Formula, Symmetry, Theory, Result
cubic Ba2SmReO6, Fm-3m, r2SCAN, Ba 5d contribution to N(EF) in states per eV per Ba atom 0.087; Sm 5d contribution to N(EF) in states per eV per Sm atom 0.11; Re 5d contribution to N(EF) in states per eV per Re atom 2.32; O 2p contribution to N(EF) in states per eV per O atom 0.22
Ta2GeC, R3m, r2SCAN, Ta 5d contribution to N(EF) in states per eV per Ta atom 0.27; Ge 4s contribution to N(EF) in states per eV per Ge atom 0.023; Ge 4p contribution to N(EF) in states per eV per Ge atom 0.23; C 2p contribution to N(EF) in states per eV per C atom 0.10
monoclinic FeCo5Ir6, P2/m, r2SCAN, Fe 3d contribution to N(EF) in states per eV per Fe atom 0.44; Co 3d contribution to N(EF) in states per eV per Co atom 0.82; Ir 5d contribution to N(EF) in states per eV per Ir atom 0.68
monoclinic Fe5Si, C2/m, r2SCAN, Fe 3d contribution to N(EF) in states per eV per Fe atom 0.43; Si 3p contribution to N(EF) in states per eV per Si atom 0.21
trigonal Tl2PbS2, P-3m1, r2SCAN+rVV10, Tl 6s contribution to N(EF) in states per eV per Tl atom 0.002; Tl 6p contribution to N(EF) in states per eV per Tl atom 0.007; Pb 6s contribution to N(EF) in states per eV per Pb atom 0.002; Pb 6p contribution to N(EF) in states per eV per Pb atom 0.005; S 3p contribution to N(EF) in states per eV per S atom 0.005
tetragonal VNi12In3, P4/mmm, r2SCAN, V 3d contribution to N(EF) in states per eV per V atom 0.39; Ni 3d contribution to N(EF) in states per eV per Ni atom 0.65; In 5s contribution to N(EF) in states per eV per In atom 0.078; In 5p contribution to N(EF) in states per eV per In atom 0.13
orthorhombic CaBiO3, Pnma, r2SCAN, Ca 3d contribution to N(EF) in states per eV per Ca atom 0.027; Bi 6s contribution to N(EF) in states per eV per Bi atom 0.19; Bi 6p contribution to N(EF) in states per eV per Bi atom 0.058; O 2p contribution to N(EF) in states per eV per O atom 0.20
monoclinic Sc3Co2Ga4, C2/m, r2SCAN, Sc 3d contribution to N(EF) in states per eV per Sc atom 0.66; Co 3d contribution to N(EF) in states per eV per Co atom 0.67; Ga 4s contribution to N(EF) in states per eV per Ga atom 0.022; Ga 4p contribution to N(EF) in states per eV per Ga atom 0.30
Sr2Zn3Ge, Pmm2, r2SCAN, Sr 4d contribution to N(EF) in states per eV per Sr atom 0.62; Zn 3d contribution to N(EF) in states per eV per Zn atom 0.007; Ge 4s contribution to N(EF) in states per eV per Ge atom 0.023; Ge 4p contribution to N(EF) in states per eV per Ge atom 0.37
tetragonal NiCu2Zn, P4/mmm, r2SCAN, Ni 3d contribution to N(EF) in states per eV per Ni atom 0.37; Cu 3d contribution to N(EF) in states per eV per Cu atom 0.053; Zn 3d contribution to N(EF) in states per eV per Zn atom 0.009
tetragonal Ti3Nb2In, P4/mmm, r2SCAN, Ti 3d contribution to N(EF) in states per eV per Ti atom 0.67; Nb 4d contribution to N(EF) in states per eV per Nb atom 0.70; In 5s contribution to N(EF) in states per eV per In atom 0.022; In 5p contribution to N(EF) in states per eV per In atom 0.32
Ni3RhIr, P-1, r2SCAN, Ni 3d contribution to N(EF) in states per eV per Ni atom 1.01; Rh 4d contribution to N(EF) in states per eV per Rh atom 0.85; Ir 5d contribution to N(EF) in states per eV per Ir atom 0.84